Computed values

Within DFT-r2SCAN, La₄GeSi₃ (Pmm2) (+1.5% biaxial strain in the (001) plane) is found to have a longest distance from La to its first shell of neighbours of 3.346 Å and a strain normal to the (001) plane of -0.847 %.